compound, space group, system, method, remark, result
CaLaCoNbO6, "Pc, monoclinic", T/K = 300, r²SCAN+U, -, lattice heat conductivity 2.9 W/(m K); lattice thermal conductivity κ_pure of isotopically pure material 2.9 W/(m K); phonon thermal conductivity κph in grains of size 100 nm 2.2 W/(m K); thermal diffusivity due to phonons 1.1 mm²/s; CV per unit volume 2.69 MJ/(m³ K); heat-capacity-weighted anharmonic linewidth-to-frequency ratio in percent 3.0
diamond cubic Si, -, nearest-neighbor C_Si–Te_Si pair, HSE, -, binding energy Eb (positive if bound) for EF at the VBM -0.22 eV; binding energy Eb (positive if bound) for EF at midgap 0.40 eV; binding energy Eb (positive if bound) for EF at the CBM 1.01 eV; binding energy Eb (positive if bound) for neutral pair from neutral constituents 1.01 eV
"orthorhombic LaYO3 (100)/cubic ScNiSb (110) stack, lattice match 2", -, -, r²SCAN+rVV10 with HSE06 band edges, -, VBM of LaYO3 relative to ScNiSb -3.56 eV; CBM of LaYO3 relative to ScNiSb 2.43 eV
Fe2NiIr, Pmmm, -, r²SCAN, -, enthalpy of formation -0.09 eV/atom
Dy2Mn3Cu9P7, "P-6, hexagonal", -, r²SCAN, -, highest spin magnetic moment μ_spin in any atom-centred sphere with 4f moments left out 3.93 Bohr magnetons
RbKTeO3, "P321, trigonal", -, r²SCAN+SOC, -, SOC-induced valence-band spin splitting 0.00 meV; magnitude of the conduction-band spin splitting 0.00 meV
K2AgU2Se6, "C2/m, monoclinic", -, r²SCAN+rVV10, -, magnitude of the U spin magnetic moment with spin-orbit coupling 1.54 Bohr magnetons; total spin moment (SOC included) 2.83 μB per formula unit
Pd9Ag2Au, "P4/mmm, tetragonal", -, r²SCAN, -, resistivity–mean free path product along the worst axis 8.01 ×10⁻¹⁶ Ω m²; current spin polarization 6 %
AgScSeS, R3m, holes, r²SCAN+SOC, -, thermoelectric power at 300 K and a carrier density of 1e+18 cm⁻³ 398 μV K⁻¹; thermoelectric power at 300 K and a carrier density of 1e+19 cm⁻³ 210 μV K⁻¹; thermoelectric power at 300 K and a carrier density of 1e+20 cm⁻³ 83 μV K⁻¹; thermoelectric power at 300 K and a carrier density of 1e+21 cm⁻³ 49 μV K⁻¹
Ba2Cu3ZnF14, "C2/c, monoclinic", -, r²SCAN, -, average Bader charge of Ba 1.76 e; average Bader charge of Cu 1.65 e; average Bader charge of Zn 1.55 e; average Bader charge of F -0.72 e
V5Si3 contact to Si (110), -, -, r²SCAN with HSE06 band edges, this method failed its lab check, n-type Schottky barrier height 0.54 eV; p-type Schottky barrier height 0.58 eV
La3B2N4, "Immm, orthorhombic", -, "r²SCAN, for the best-conducting or the mean polarisation", above a zero of ε1 at 0.81 eV that is too damped to count, lowest plasmon energy for the electric field along the most conductive direction or averaged over directions 13.05 eV
Y6ScSe8, Fm-3m, -, r²SCAN+rVV10, -, "intraband plasma frequency 4.10 eV; vF,rms 6.29 ×10⁵ m/s; ρ0 × λ 19.8 ×10⁻¹⁶ Ω m²"
YAlSi, "P-6m2, hexagonal", -, r²SCAN, -, g(EF) 0.12 per eV per atom
amorphous SiO2/largely crystalline HfO2 with a layer of Cs oxide at 3.6×10¹⁴ cations/cm², -, -, r²SCAN, a learned potential made the glass; this method failed its lab check, Δt (thickness added to the stack) 2.045 angstrom; energy per cation relative to the crystalline oxide -2.216 eV
K2ZnSi2O6, C2221, electrons, r²SCAN+SOC, -, thermoelectric power at 300 K and a carrier density of 1e+18 cm⁻³ -394 μV K⁻¹; thermoelectric power at 300 K and a carrier density of 1e+19 cm⁻³ -204 μV K⁻¹; thermoelectric power at 300 K and a carrier density of 1e+20 cm⁻³ -63 μV K⁻¹